Computed values

* HfZrGe4 (space group Amm2): DFT (r2SCAN) Hf 5d partial density of states at the Fermi level per eV per Hf atom 0.35, Zr 4d partial density of states at the Fermi level per eV per Zr atom 0.40, Ge 4s partial density of states at the Fermi level per eV per Ge atom 0.052, Ge 4p partial density of states at the Fermi level per eV per Ge atom 0.14
* AgZn2InS4 (space group I-42m): DFT (r2SCAN) 298 K rms displacement ⟨u_c²⟩^(1/2) of silver atoms 0.146 Å, square root of the mean-square displacement (MSD) of Ag along an axis normal to c at 298 K 0.157 Å, 298 K rms displacement ⟨u_c²⟩^(1/2) of zinc atoms 0.115 Å, square root of the mean-square displacement (MSD) of Zn along an axis normal to c at 298 K 0.114 Å, 298 K rms displacement ⟨u_c²⟩^(1/2) of indium atoms 0.098 Å, square root of the mean-square displacement (MSD) of In along an axis normal to c at 298 K 0.110 Å
* PtAgTeO6 (space group C2/c), at 600 K: DFT (r2SCAN) phonon frequency at 50% of cumulative κ_lat (grain size 100 nm) 69 cm^-1, phonon frequency at 90% of cumulative κ_lat (grain size 100 nm) 170 cm^-1
* BiSn3Ni12 (space group P4/mmm): DFT (r2SCAN) electronic density of states N(E_F) with SO coupling 0.28 per eV per atom
* Zn9Ti2La (space group R-3m): DFT (r2SCAN) g(E_F) 0.36 per eV per atom
* C4H12CuN2O4 (space group P21/c): hybrid DFT (HSE06) theoretical band gap 3.9 eV
* NaPbInF6 (space group P42nm): hybrid DFT (HSE06) theoretical lowest direct bandgap 6.05 eV, bandgap calculated with spin–orbit coupling (SOC) 5.64 eV, theoretical SOC-corrected minimum direct gap 5.65 eV
* Ba3Ga2Al2 (space group Immm): DFT (r2SCAN) B 27.0 GPa
* MoWS4 (space group Amm2), Nb incorporated on the W sublattice, in the growth that favours it most: r2SCAN+rVV10 with HSE06 band edges E_form at the VBM (q = 0) 0.21 eV, E_form at the VBM (q = -1) 0.31 eV
* Bi2FeGaO6 (space group P1): hybrid DFT (HSE06) net magnetic moment μ 0.0 Bohr magnetons per atom
* HfAgRbSeS2 (space group P2_1/m): r2SCAN+rVV10 rubidium electric field gradient (V_zz) -3.02 ×10²¹ V/m², rubidium electric field gradient (EFG) asymmetry parameter 0.85, magnitude of C_Q(Rb) 9.73 MHz, highest ν_NQR(Rb) 5.43 MHz, silver electric field gradient (V_zz) -1.66 ×10²¹ V/m², silver electric field gradient (EFG) asymmetry parameter 0.86
* Al2IrY (space group Cmcm): hybrid DFT (HSE06) ΔH_f -1.0 eV atom⁻¹
* Fe6YbGe6 (space group P6/mmm): DFT (r2SCAN) bulk modulus B 127 GPa
* AgKPo (space group P4/nmm): r2SCAN+rVV10 polonium electric field gradient (V_zz) 9.93 ×10²¹ V/m², polonium electric field gradient (EFG) asymmetry parameter 0.00
* In4AgBa (space group Cmcm): DFT (r2SCAN) minimum Ag–In interatomic distance 2.79 Å, NN In–In separation 2.99 Å, minimum Ba–In interatomic distance 3.39 Å
* Mo4N3H (space group P6_3/mmc): DFT (PBEsol) net magnetic moment μ 0.0 Bohr magnetons per atom
* GeNb(PO4)3 (space group R3c): DFT (r2SCAN) maximum clamped-ion Pockels coefficient 1.32 pm/V
* corundum-type chromia: r2SCAN+U ΔH_f -2.4 eV atom⁻¹; vs measured: formation enthalpy = -1134.7 kJ/mol (eskolaite, 298 K)
* Bi2Sr2Ba (space group P-3m1): DFT (PBEsol) ΔH_f -0.9 eV atom⁻¹
* RhCuSr2O6 (space group I4/m): DFT (r2SCAN) Cu 3d PDOS per atom integrated over occupied states 9.1, mean energy of the filled copper 3d states measured from the Fermi level -3.03 eV, Rh 4d PDOS per atom integrated over occupied states 6.6, mean energy of the filled rhodium 4d states measured from the Fermi level -4.87 eV, O 2p PDOS per atom integrated over occupied states 5.0, mean energy of the filled oxygen 2p states measured from the Fermi level -2.85 eV
* Li5Cl4F (space group R-3m): hybrid DFT (HSE06) ΔH_f -2.1 eV atom⁻¹
* AlMo4GeC2 (space group P-6m2): DFT (r2SCAN) CIE L* 78, CIE 1976 a* coordinate 6, CIELAB b* (+ yellow, − blue) 8, C*_ab 10
* MgCu2SiTe4 (space group I-42m): r2SCAN+rVV10 copper phonon band centre 125 cm^-1, magnesium phonon band centre 225 cm^-1, silicon phonon band centre 313 cm^-1, tellurium phonon band centre 113 cm^-1
* Sc2YAs (space group Cmcm): DFT (r2SCAN) (remark: metallic, and in good metals electrons carry most of the heat) B/G 1.57, longitudinal sound velocity 5.45 km s⁻¹, shear-wave speed c_s 3.20 km s⁻¹, mean acoustic wave velocity 3.55 km s⁻¹, Debye temperature θ_D 369 K, κ_L,min 0.81 W/mK